Simulation summary

Fe₂Pd (space group Cmcm, orthorhombic) by DFT-r2SCAN → unit cell volume 158.9 Å³, number of formula units Z 4
CdFe2F6 (space group C2/m) by r2SCAN+U → cell volume 237.4 Å³, number of formula units Z 2
Zn₃NiTe₅ (space group P2₁, monoclinic) by r2SCAN+rVV10 → unit-cell volume 1902 Å³, number of atoms in the cell 72
Na2CuF4 (space group P21/c) by CHGNet 0.3.0 (machine-learned potential) → unit cell volume (14 atoms) 178.7 Å³
Zr₂TaSi₂ (space group P4/mbm, tetragonal) by DFT-r2SCAN → unit cell volume (Z = 2) 176.2 Å³
InAl₃N₂As₂ (space group R3m, rhombohedral) by DFT-PBEsol → unit cell volume (hexagonal axes) 417.5 Å³, number of formula units Z 3
Ba₄Ir₂AuZn (space group P6̄m2, hexagonal) by r2SCAN+rVV10 → volume of the conventional unit cell 296.2 Å³, number of formula units Z 1
BaZrTi₂O₇ (space group Imma, orthorhombic) by DFT (LDA) → unit cell volume 520.2 Å³, number of formula units Z 4
Ca₂YFe₂N₅ (space group Immm, orthorhombic) by DFT-r2SCAN → cell volume V 251.0 Å³, number of formula units Z 2, volume per atom 12.55 Å³
Ti₈C₄O₃ (space group R3̄m, rhombohedral) by DFT-r2SCAN → cell volume (hexagonal axes, Z = 3) 476.1 Å³
La₂O₂(SO₄) (lanthanum oxysulfate) (space group C2/c, monoclinic) by r2SCAN+rVV10 → unit cell volume (Z = 4) 489.2 Å³, volume per atom 13.59 Å³
VAlN (space group P4/nmm, tetragonal) by DFT-PBE → cell volume V (Z = 2) 68.58 Å³
Zn₄HgS₄Te (space group Cm, monoclinic) by DFT-PBEsol → unit cell volume 435.8 Å³, number of formula units Z 2, volume per atom 21.79 Å³
stannite Cu₂HgSnSe₄ by PET-OMat-S (machine-learned potential) → unit cell volume (Z = 2) 407.9 Å³
alpha-Sr₂VO₄ by DFT-PBEsol → cell volume 180.3 Å³, number of formula units Z 2, volume per atom 12.88 Å³
Cr₂C (dichromium carbide) (space group Fddd, orthorhombic) by DFT-PBEsol → cell volume V (Z = 16) 415.8 Å³
Cu₁₆Fe₈SbSi₇Se₃₂ (space group C2, monoclinic) by DFT-r2SCAN → cell volume V 2735 Å³, number of formula units Z 2
Nb₂Ru₂In (space group Cmcm, orthorhombic) by DFT-r2SCAN → conventional cell volume 328.6 Å³, number of formula units Z 4, volume per atom 16.43 Å³
Na₄AuCuP₂ (space group C2/m, monoclinic) by SevenNet-0 (machine-learned potential) → unit cell volume (16 atoms) 334.1 Å³
inverse spinel magnesium orthostannate (space group Imma, orthorhombic) by DFT (LDA) → cell volume 318.2 Å³, number of formula units Z 4, volume per atom 11.37 Å³
spinel zinc indate by DFT-r2SCAN → unit-cell volume (56 atoms) 711.2 Å³
Ti₃NiSi₄ (space group Pm, monoclinic) by MACE-MPA-0 (machine-learned potential) → cell volume V (8 atoms) 112.0 Å³
SiGe (space group P6₃/mmc, hexagonal) by vdW-DF-C09 → unit cell volume 73.28 Å³, number of formula units Z 2
Cd₅ZnS₄Te₂ (space group P3m1, trigonal) by GAM → unit-cell volume 354.5 Å³, number of formula units Z 1, volume per atom 29.54 Å³